compound & symmetry & system & functional & remark & bulk modulus B [GPa] \\
\hline
NiMn$_3$ & Pm$\bar{3}$m & - & DFT-PBEsol & doubtful & 298 \\
Zn$_2$MgSrF$_8$ & Cmmm & - & DFT (r2SCAN) & - & 90 \\
Pt$_2$Zr$_2$Mg & P4/mbm & - & DFT (r2SCAN) & - & 145 \\
Au7Co & Fm-3m & on the lattice of Ir7Co & DFT (r2SCAN) & - & 416 \\